According to PBEsol+DMFT, a freestanding sheet of Hf1 Nb1 S6 Sn1 (P312, No. 149) (1L nanosheet) has a Sommerfeld coefficient of 5.121 mJ/(mol K²).